Computed values

formula & symmetry & theory & result \\
\hline
YAg$_4$Zn$_2$ & I4/mmm & r2SCAN meta-GGA & reflectivity (450 nm) 51 %; reflectivity (550 nm) 64 %; reflectivity (633 nm) 68 %; reflectivity (650 nm) 69 % \\
LaY$_3$Al$_8$ & P3m1 & r2SCAN meta-GGA & nearest-neighbour Al–Al distance 2.73 Å; shortest Y–Al bond length 3.23 Å; shortest La–Al bond length 3.29 Å \\
SrCu(OH)$_4$·H$_2$O & P2/c & r2SCAN+U & asymptotic Curie temperature -2.8 K \\
scandium monotelluride & P4/nmm & r2SCAN meta-GGA & bulk resistivity × MFP, basal plane 14.33 10⁻¹⁶ Ω m²; ρ$_{0λ}$ along c 75.33 10⁻¹⁶ Ω m²; total energy with respect to the NiAs structure type 60.93 meV atom⁻¹ \\
MnPt$_6$Al & P4/mmm & r2SCAN meta-GGA & average Bader charge of Mn 1.12 e; average Bader charge of Pt -0.55 e; average Bader charge of Al 2.19 e \\
ErSi2 & P6/mmm & revTPSS & volume 18.1 Å^3/atom \\
Ca$_3$Sn$_2$PbSe$_6$ & C2/m & SevenNet-0 (machine-learned potential) & formation energy from the elements -1.22 eV/atom \\
AgNi$_2$AlO$_4$ & I$\bar{4}$2m & BEEF-vdW & minimum optical phonon frequency ω$_{min}$ at the Γ point (imaginary modes negative) 75.59 cm^-1 \\